- TlBaMg3V3O12 (C2/c): r2SCAN bulk modulus K 100 GPa
- ZrCoP (Pnma): r2SCAN bulk modulus K 206 GPa
- LiLuW2O8 (P2/c): r2SCAN bulk modulus K 104 GPa
- Co2Cu3Pt3 (Pm): PET-OMat-S (machine-learned potential) bulk modulus K 185 GPa
- CoO2 (Pa-3): r2SCAN+U bulk modulus K 168 GPa
- cubic SrHfO3 (Pm-3m): r2SCAN bulk modulus K 175 GPa
- TiPtIn (P63/mmc): PET-OMat-S (machine-learned potential) bulk modulus K 134 GPa
- BaAgScTe3 (P21/m): r2SCAN+rVV10 bulk modulus K 39 GPa
- Ti5N2 (C2/c): r2SCAN bulk modulus K 183 GPa
- BaNbF7 (P21/m): r2SCAN bulk modulus K 45 GPa
- LaCuOS (P4/nmm): r2SCAN bulk modulus K 101 GPa
- Mo2CrGa (Ama2): r2SCAN bulk modulus K 189 GPa